Simulation summary

LC-ωPBE+SOC run on indium sesquioxide (In2O3) (space group P63/mmc), under an applied pressure of 4 GPa finished: lowest q = 0 optical phonon frequency ν_opt (minus sign if imaginary) = 71.54 cm-1
r2SCAN meta-GGA run on LaRuGa2 (space group Pnma) finished: intraband plasma frequency = 1.67 eV, RMS Fermi velocity = 3.07 ×10⁵ m/s, resistivity–mean free path product (ρλ) = 59.4 ×10⁻¹⁶ Ω m², ωp,min = 1.10 eV, maximum plasma energy ħω_p = 2.35 eV, ρ0λ along the best axis = 30.8 ×10⁻¹⁶ Ω m²
r2SCAN meta-GGA run on YNbON2 (space group Pmc21) finished: effective hole mass parallel to a = 0.95 m_0, mh* (∥ b) = 1.3 m_0, c-axis hole mass mh,c = 1.4 m_0
DFT (PBEsol) run on HfPtGe (space group P-62m) finished: computed bandgap = 0.00 eV
r2SCAN meta-GGA run on Sc3RuIr2Ge3 (space group Amm2) finished: ε2^inter(3 eV) = 18, ε2^inter(5 eV) = 10
r2SCAN meta-GGA run on Na2Li(NH2)3 (space group P42/m) finished: conduction-band effective mass = 0.48 m_0
r2SCAN meta-GGA run on copper nickel tin sulfide (Cu2NiSnS4) (space group P1) finished: intraband plasma frequency = 0.94 eV, RMS Fermi velocity = 2.48 ×10⁵ m/s, resistivity–mean free path product (ρλ) = 153 ×10⁻¹⁶ Ω m², ωp,min = 0.36 eV, maximum plasma energy ħω_p = 1.39 eV, ρ0λ along the best axis = 80.2 ×10⁻¹⁶ Ω m²
r²SCAN shifted to the HSE06 gap run on Li2AgRhF8 (space group Cmmm) finished: zero-frequency electronic refractive index = 1.81, ε∞ = 3.29, refractive index n (λ = 589 nm) = 2.09, Δn (long-wavelength limit) = 0.345, birefringence (λ = 589 nm) = 0.637, lowest photon energy with direct absorption coefficient α_dir ≥ 1 μm⁻¹ = 2.07 eV
r2SCAN meta-GGA run on TiReSi (space group P-62m) finished: g(EF) = 0.21 per eV per atom
HSE06 hybrid DFT run on Cd2FeSbO6 (space group P21/c) finished: computed bandgap = 3.29 eV
r2SCAN meta-GGA run on LiMnTe2 (space group P-3m1) finished: crystal density = 5.48 g cm⁻³, energy above the convex hull of competing phases = 36 meV atom⁻¹, cohesive energy = 3.05 eV atom⁻¹, N(EF) = 0.40 per eV per atom
r²SCAN+U run on Ba4CrNb3O12 (space group Im-3m) finished: intraband plasma frequency = 2.29 eV, RMS Fermi velocity = 3.59 ×10⁵ m/s, resistivity–mean free path product (ρλ) = 36.1 ×10⁻¹⁶ Ω m², transport spin polarisation = -100 %
DFT (PBEsol) run on BaCdW2O8 (space group I-4m2) finished: lowest q = 0 optical phonon frequency ν_opt (minus sign if imaginary) = -118.8 cm-1, mean electronic dielectric constant ε∞ = 3.558, zero-frequency electronic refractive index (directional average) = 1.886, refractive index difference ne − no = 0.093
r2SCAN meta-GGA run on Ta2WAu (space group Cmmm) finished: Bader partial charge averaged over Ta sites = 0.62 e, Bader partial charge averaged over W sites = -0.39 e, Bader partial charge averaged over Au sites = -0.86 e
r²SCAN+D4 run on double perovskite strontium yttrium tantalate finished: cell length a = 5.797 Å, unit cell dimension b = 5.873 Å, unit-cell parameter c = 10.052 Å, β = 125.03 deg
a dielectric-dependent hybrid with spin–orbit coupling run on PbZrO3–LaScO3 heterointerface (substrate: SrSnO3(001)) finished: valence band step from LaScO3 to PbZrO3 = 0.845 eV, computed energy gap of PbZrO3 = 3.392 eV, computed energy gap of LaScO3 = 6.173 eV
r2SCAN meta-GGA run on Y2Cu4ZnSi3 (space group P-4m2) finished: Y 4d PDOS per atom integrated over occupied states = 2.3, DOS-weighted average of E − EF over occupied Y 4d states = -2.61 eV, Cu 3d PDOS per atom integrated over occupied states = 9.7, DOS-weighted average of E − EF over occupied Cu 3d states = -3.77 eV, Zn 3d PDOS per atom integrated over occupied states = 9.9, DOS-weighted average of E − EF over occupied Zn 3d states = -7.52 eV
HSE06+BSE run on Li2TaNbO6 (space group Amm2), +0.5% biaxial strain in the (001) plane finished: electron–hole binding energy of the lowest direct excitonic state = 1.622 eV, lowest dipole-allowed exciton energy = 3.826 eV, refractive index at 589 nm including excitonic effects = 1.957
r²SCAN+U+rVV10 run on HgMnCl4 (space group R-3m) finished: Hg 5d PDOS per atom integrated over occupied states = 10, centroid of the occupied Hg 5d PDOS (E_VBM = 0) = -5.55 eV, Mn 3d PDOS per atom integrated over occupied states = 5.2, centroid of the occupied Mn 3d PDOS (E_VBM = 0) = -2.79 eV, Cl 3p PDOS per atom integrated over occupied states = 5.6, centroid of the occupied Cl 3p PDOS (E_VBM = 0) = -2.29 eV
r²SCAN with HSE06's shift run on amorphous Si35B28Ca22Al15 oxide (remark: a learned potential made the glass) finished: computed optical band gap (Tauc) = 6.931 eV, n(633 nm) = 1.551
r²SCAN+U run on Li6CoBr6Cl2 (space group R-3m) finished: magnetization M = 0.00 μB/atom
r2SCAN meta-GGA run on Sc2Ni2Au (space group P4/mbm) finished: ε2^inter(3 eV) = 14, ε2^inter(5 eV) = 7.2
r2SCAN meta-GGA run on Lu2In(0001) surface (space group P63/mmc), top layer LuIn, then Lu finished: work function φ = 3.68 eV
HSE06 hybrid DFT run on SnReO4Cl (space group Pmn21) finished: computed bandgap = 3.61 eV